Simulation summary

| compound | symmetry | method | result |
|---|---|---|---|
| cubic Mg4ZnCd3Al4 | P-43m, cubic | PBEsol | volume of the unit cell 255.8 Å³; number of atoms in the cell 12 |
| monoclinic InCu2SnBi | C2/m, monoclinic | HSE06 | volume of the unit cell 441.8 Å³; number of formula units Z 4 |
| cubic IrPdCuGa | F-43m, cubic | r2SCAN+rVV10+SOC | volume of the unit cell 213.3 Å³; number of atoms in the cell 16 |
| tetragonal AcFe2P2 | I4/mmm, tetragonal | r2SCAN | volume of the unit cell 179.2 Å³; number of formula units Z 2 |
| orthorhombic KO (dipotassium peroxide) | Cmce, orthorhombic | SevenNet-0 (machine-learned potential) | volume of the unit cell 317.9 Å³; number of atoms in the cell 16 |
| tetragonal SrMg6In2 | P4/mmm, tetragonal | r2SCAN | volume of the unit cell 231.2 Å³; number of atoms in the cell 9 |
| cubic Li6AsPO8 | P23, cubic | vdW-DF | volume of the unit cell 171.3 Å³; number of formula units Z 1 |
| rhombohedral Ca4Mg3 | R-3, rhombohedral | r2SCAN | volume of the unit cell (hexagonal axes) 1376 Å³; number of formula units Z 6 |
| monoclinic Na3GaB4O9 | P21/m, monoclinic | r2SCAN | volume of the unit cell 362.1 Å³; number of atoms in the cell 34; volume per atom 10.65 Å³ |
| rhombohedral ScIn2Se4 | R-3m, rhombohedral | r2SCAN+rVV10 | volume of the unit cell (hexagonal axes) 574.6 Å³; number of atoms in the cell 21 |
| cubic SrNbOsGa | F-43m, cubic | CAM-B3LYP | volume of the unit cell 291.3 Å³; number of atoms in the cell 16 |
| 4H-metallic silver | P63/mmc, hexagonal | SCC-DFTB (tight binding) | volume of the unit cell (4 atoms) 77.06 Å³ |